{"formula": "LiCaP", "sg": "#62", "case": "temperature: 300", "xc": "self-consistent phonons (a learned potential corrected by r2SCAN, on DFT's structure as the potential relaxed it when warm)", "lowest static mode wavenumber in the superlattice at 300 K from SCPH using an r2SCAN-corrected machine-learned force field [1/cm]": 76, "static ω of the softest cell-doubling phonon (T = 300 K, SCPH, r²SCAN-corrected ML potential) [1/cm]": 76, "static frequency of the lowest Γ-point optical phonon at 300 K from SCPH with an r2SCAN-corrected potential [1/cm]": 113, "anharmonicity score σ^A at 300 K from SCPH using an r2SCAN-corrected MLIP": 0.206, "mean atomic volume at 300 K by SCPH with an r²SCAN-corrected machine-learned force field [Å³ per atom]": 19.35, "SCPH phonon free energy at 300 K using a machine-learned potential corrected to r2SCAN [meV/atom]": 12.4}